- monoclinic NaB3O5 in P2_1: a learned potential, Reuss's bound at 300 K, on a structure that the potential relaxed and DFT didn't Reuss-averaged bulk modulus B_R at 300 K (ML potential) 58.2 GPa
- monoclinic GeSiN2O in P2_1, +1.5% (100) biaxial strain: GLLB-SC CBM effective mass 0.43 mₑ